Calculated properties

When SiO2 (001) [I-42d] (distorted by relaxation)/cubic HfN (100) is calculated with r2SCAN+rVV10 (remark: an idealized interface; this method failed its lab check), the inverse interfacial capacitance density in the optical limit is 3.9 m²/F and the extra SiO₂-equivalent thickness with electronic screening only is 1.3 Å.